Simulation summary

AM05 run on Al5AsSbP3 (Pm) finished: unit-cell volume (20 atoms) = 451.7 Å³
r2SCAN+rVV10 run on Ru2P2S (Pnnm) finished: conventional cell volume = 315.8 Å³, number of formula units Z = 4
PBEsol run on AuMn2N (No. 166) finished: volume of the conventional unit cell (hexagonal axes, Z = 3) = 136.9 Å³
r2SCAN run on Hf3Pd12Ti (No. 164) finished: volume of the conventional unit cell = 248.5 Å³, number of formula units Z = 1, volume per atom = 15.53 Å³
PBEsol run on TiRhIrIn (F-43m) finished: unit cell volume (16 atoms) = 247.2 Å³
PBEsol run on RuSi (ruthenium monosilicide) (No. 62) finished: cell volume = 106.2 Å³, number of formula units Z = 4, volume per atom = 13.28 Å³
r2SCAN+U+rVV10 run on CsI4KMn (No. 11) finished: volume of the unit cell (Z = 2) = 618.8 Å³
r2SCAN run on AlLa3Ni8 (No. 160) finished: unit cell volume (hexagonal axes, Z = 3) = 550.4 Å³, volume per atom = 15.29 Å³